Simulation summary

Crystal, Symmetry, Method, Result
Cm3SiS6Cl, #4, DFT (r2SCAN), net moment 0.00 μB per formula unit
Ba2GdCmO6, #225, DFT (r2SCAN), net moment 0.00 μB per formula unit
Na5CmO5, #12, DFT (r2SCAN), net moment 5 μB per formula unit; magnetisation 0.38 T; spin polarisation at Fermi level 100 %